Sr3SnS4 (Pm-3m) | DFT-r2SCAN | density: 3.94 g/cm³ | energy above competing phases: 27 meV/atom | cohesive energy: 4.51 eV/atom
BaPd4F12 (barium palladium fluoride) (Im-3m, no. 229) | DFT-r2SCAN | density: 4.63 g/cm³
MnGeTeO6 (P321, no. 150) | r2SCAN+U+rVV10 | density: 5.99 g/cm³ | energy above competing phases: 5 meV/atom
Nb13.7Hf13.4Ta3.4O69.5 glass | r2SCAN+rVV10 (remark: a learned potential made the glass) | density: 6.88 g/cm³
KLaSnF6 (P3) | DFT-PBEsol | density: 4.912 g/cm³ | mean distance to the nearest neighbour: 2.377 Å | lattice constant a: 6.501 Å | lattice constant c: 3.793 Å | mean distance from the Sn site to its 9 nearest neighbours: 2.645 Å
Sr2CrTcO6 (R-3) | r2SCAN+U | density: 5.90 g/cm³ | energy above competing phases: -44 meV/atom | states at Fermi level: 0.29 per eV per atom
Hf21.2Al8.9Mg7.1O62.8 glass | r2SCAN+rVV10 (remark: a learned potential made the glass) | density: 7.27 g/cm³
Ba4Nb2O9 (P63/m) | DFT-r2SCAN | density: 5.49 g/cm³ | cohesive energy: 6.25 eV/atom